Task: estimate the DFT (r2SCAN) result for 6H-Ba4Ta2O9 (P63/m, hexagonal).
Answer: unit cell volume 531.6 Å³ and number of formula units Z 2

Q: What does optPBE-vdW give for hexagonal TaCu2 (P63/mmc, hexagonal)?
A: The unit cell volume is 86.10 Å³, the number of atoms in the cell is 6 and the volume per atom is 14.35 Å³.

Task: estimate the DFT (r2SCAN) result for cubic CsNa2Bi (Fm-3m, cubic).
Answer: unit cell volume (Z = 4) 550.1 Å³

Q: What does DFT (r2SCAN) give for rhombohedral IrCd2Zn3 (R-3m, rhombohedral)?
A: The unit cell volume (hexagonal axes) is 288.4 Å³ and the number of formula units Z is 3.

Task: estimate the PET-MAD-S 1.6 (machine-learned potential) result for MgZn3S2Se2 (Pm).
Answer: unit cell volume (8 atoms) 175.7 Å³

Q: What does MACE-MPA-0 (machine-learned potential) give for trigonal Mn2NiPt9 (P-3m1, trigonal)?
A: The unit cell volume is 180.1 Å³ and the number of atoms in the cell is 12.

Task: estimate the DFT (PBEsol) result for tetragonal CsRbCa2AsSb (P4mm, tetragonal).
Answer: unit cell volume 227.0 Å³ and number of atoms in the cell 6

Task: estimate the DFT (r2SCAN) result for orthorhombic Ca2PF (Pnma, orthorhombic).
Answer: unit cell volume (16 atoms) 373.3 Å³

Task: estimate the DFT (LDA) result for GaTe (R-3m).
Answer: unit cell volume (hexagonal axes) 351.2 Å³ and number of formula units Z 6

Q: What does DFT (PBEsol) give for monoclinic CaHf2TaN5 (Cm, monoclinic)?
A: The unit cell volume (Z = 2) is 232.0 Å³.

Q: What does OFR2 give for hexagonal TiWRuC (P-6m2, hexagonal)?
A: The unit cell volume is 100.4 Å³ and the number of formula units Z is 2.

Q: What does r2SCAN+rVV10 give for antiperovskite La3SnN?
A: The unit cell volume is 131.8 Å³, the number of formula units Z is 1 and the volume per atom is 26.37 Å³.